Calculated properties

- NiPtIrSi3 in No. 160: SG4 volume of the conventional unit cell (hexagonal axes) 263.2 Å³, number of formula units Z 3
- ZnPd2PtSc4 in No. 166: mBEEF unit cell volume (hexagonal axes) 434.2 Å³, number of formula units Z 3